At the DFT (r2SCAN) level, Mg2HgGe (Fm-3m) shows a ΔHf of -0.14 eV per atom.
At the DFT (r2SCAN) level, VIrSi (F-43m) shows a ΔHf of -0.74 eV per atom.